DFT results

According to r2SCAN meta-GGA, D019 YMg$_{3}$ (space group P6$_{3}$/mmc) has an Y 4d partial density of states at the Fermi level per eV per Y atom of 2.01.
According to r2SCAN meta-GGA, D024 TiPd$_{3}$ (space group P6$_{3}$/mmc) has a Ti 3d partial density of states at the Fermi level per eV per Ti atom of 0.56 and a Pd 4d partial density of states at the Fermi level per eV per Pd atom of 0.12.
At the r2SCAN meta-GGA level, Cr3Ni12Zn (space group P4/mmm) shows a Cr 3d partial density of states at the Fermi level per eV per Cr atom of 1.08, a Ni 3d partial density of states at the Fermi level per eV per Ni atom of 0.92 and a Zn 3d partial density of states at the Fermi level per eV per Zn atom of 0.011.
According to r2SCAN+rVV10, Co2MnTe3 (space group P21/m) has a Co 3d partial density of states at the Fermi level per eV per Co atom of 0.57, a Mn 3d partial density of states at the Fermi level per eV per Mn atom of 0.19, a Te 5s partial density of states at the Fermi level per eV per Te atom of 0.007 and a Te 5p partial density of states at the Fermi level per eV per Te atom of 0.29.
At the r2SCAN meta-GGA level, ScHf$_{2}$Zr$_{4}$ intermetallic (space group R$\bar{3}$m) shows a Sc 3d partial density of states at the Fermi level per eV per Sc atom of 1.14, a Hf 5d partial density of states at the Fermi level per eV per Hf atom of 0.51 and a Zr 4d partial density of states at the Fermi level per eV per Zr atom of 0.85.
At the r2SCAN meta-GGA level, Zr2Ga3 (space group Fdd2) shows a Zr 4d partial density of states at the Fermi level per eV per Zr atom of 0.86, a Ga 4s partial density of states at the Fermi level per eV per Ga atom of 0.012 and a Ga 4p partial density of states at the Fermi level per eV per Ga atom of 0.16.
At the r2SCAN meta-GGA level, ZnIn2Ga2 (space group R-3m) shows a Zn 3d partial density of states at the Fermi level per eV per Zn atom of 0.010, an In 5s partial density of states at the Fermi level per eV per In atom of 0.15, an In 5p partial density of states at the Fermi level per eV per In atom of 0.26, a Ga 4s partial density of states at the Fermi level per eV per Ga atom of 0.11 and a Ga 4p partial density of states at the Fermi level per eV per Ga atom of 0.38.
According to r2SCAN meta-GGA, VNiGa2 (space group P4/mmm) has a V 3d partial density of states at the Fermi level per eV per V atom of 1.22, a Ni 3d partial density of states at the Fermi level per eV per Ni atom of 0.60, a Ga 4s partial density of states at the Fermi level per eV per Ga atom of 0.021 and a Ga 4p partial density of states at the Fermi level per eV per Ga atom of 0.090.
At the r2SCAN meta-GGA level, cesium gold hydride (Cs$_{8}$Au$_{5}$H) (space group I$\bar{4}$) shows an Au 5d partial density of states at the Fermi level per eV per Au atom of 0.011 and a H 1s partial density of states at the Fermi level per eV per H atom of 0.13.
At the r2SCAN meta-GGA level, CaNiPt intermetallic (space group Imma) shows a Ca 3d partial density of states at the Fermi level per eV per Ca atom of 0.25, a Ni 3d partial density of states at the Fermi level per eV per Ni atom of 1.31 and a Pt 5d partial density of states at the Fermi level per eV per Pt atom of 0.54.
According to r2SCAN meta-GGA, yttrium rhodium iridium boride (Y$_{2}$Rh$_{3}$Ir$_{3}$B$_{4}$) (space group P2/m) has an Y 4d partial density of states at the Fermi level per eV per Y atom of 0.27, a Rh 4d partial density of states at the Fermi level per eV per Rh atom of 0.38, an Ir 5d partial density of states at the Fermi level per eV per Ir atom of 0.39 and a B 2p partial density of states at the Fermi level per eV per B atom of 0.17.
According to r2SCAN meta-GGA, FeCo intermetallic (space group P4mm) has a Fe 3d partial density of states at the Fermi level per eV per Fe atom of 0.29 and a Co 3d partial density of states at the Fermi level per eV per Co atom of 0.38.